When monoclinic Sn₂ZnF₆ (space group P2₁/c, no. 14) is calculated with r²SCAN, the electron density-of-states effective mass is 2.4 mₑ, the effective conduction band density of states (300 K) is 9.4e+19 cm^-3, the CB1–CB2 separation is 0.00 eV, the m_h is 2.4 mₑ, the effective hole mass for density of states calculations is 4.8 mₑ and the valence-band effective DOS at 300 K is 2.6e+20 cm^-3.

We ran r²SCAN on monoclinic Y₂C₂Se (space group C2/c, no. 15) and found that its color coordinate L* is 68, its a* value is 7, its b* value is 10 and its chroma (C*_ab) is 13.

We ran r²SCAN+rVV10 on a-Te-S-Si (32 at.% S and 11 at.% Si, balance Te) (remark: a learned potential made the glass; the alloy has partly unmixed; its conductivities tend to be high) and found that its Cahill-Watson-Pohl minimum thermal conductivity at T = 300 K is 0.26 W/m-K, its Cahill-Pohl minimum thermal conductivity at high temperature is 0.26 W/m-K, its longitudinal sound velocity is 2.29 km/s and its shear wave speed is 1.24 km/s.

When monoclinic BaCo₂P₂O₈ (space group P2₁/c, no. 14) is calculated with r²SCAN+U, the average Bader charge of Ba is 1.72 e, the average Bader charge of Co is 1.44 e, the average Bader charge of P is 3.86 e and the average Bader charge of O is -1.54 e.

We ran r²SCAN+rVV10 on C16H12CdCl2N4O2 (space group C2/c) and found that its atomic volume is 10.6 Å^3/atom.

When the trigonal Mg₄Sb₂O₉(11-22) surface (space group P-3c1, no. 165) is calculated with r²SCAN+rVV10, the surface formation energy is 2.16 J/m^2.

When a neutral As vacancy (V_As) in orthorhombic YAsS (space group Pnma, no. 62) (As-rich conditions) is calculated with r²SCAN, the formation energy before relaxation is 1.40 eV and the Δμ_tot is 0.0 μ_B.

We ran r²SCAN with HSE06 band edges on interstitial Y in YScO3 (space group Ibca) and found that its (0/-) CTL above the VBM is 5.06 eV, its (0/-) CTL below the CBM is 0.56 eV, its (-/2-) CTL above the VBM is 5.19 eV, its (-/2-) CTL below the CBM is 0.43 eV, its (2-/3-) CTL above the VBM is 5.38 eV and its (2-/3-) CTL below the CBM is 0.24 eV.